triclinic Ti$_7$RuSi$_8$O$_{28}$ (P1)
functional: r2SCAN+U
remark: the magnetic order is undecided
total magnetic moment: 0.00 μB per formula unit

cubic ReNi$_7$ (Fm-3m)
functional: LDA
total magnetic moment: 0.66 μB per formula unit

Ruddlesden–Popper Sr$_3$Fe$_2$O$_5$F$_2$
functional: r2SCAN
total magnetic moment: 0.00 μB per formula unit

Sm2Pt2Hg (P4/mbm)
functional: r2SCAN
remark: 4f moments left out
total magnetic moment: 0.00 μB per formula unit

orthorhombic SrTeO$_4$ (Pbcn)
functional: r2SCANh
total magnetic moment: 0.00 μB per formula unit

tetragonal NiPtCo$_6$ (P4/nmm)
functional: PBEsol
remark: another spin order may be lower
total magnetic moment: 10.97 μB per formula unit

triclinic Ca$_2$Zr$_5$O$_{12}$ (P1)
functional: PBE
total magnetic moment: 0.00 μB per formula unit

CaAc2NpO6 (P21/c)
functional: r2SCAN+U
total magnetic moment: 3.0 μB per formula unit

tetragonal MoO(PO$_4$) (P4/n)
functional: r2SCAN+rVV10
total magnetic moment: 0.00 μB per formula unit

monoclinic Ba$_2$Ti$_3$Ir$_4$O$_{18}$ (P2$_1$/c)
functional: r2SCAN
total magnetic moment: 0.00 μB per formula unit

orthorhombic Tl$_2$SiO$_5$ (Pnnm)
functional: r2SCAN
total magnetic moment: 0.00 μB per formula unit

monoclinic Eu$_2$O$_2$(SO$_4$) (C2/c)
functional: r2SCAN0
total magnetic moment: 12.00 μB per formula unit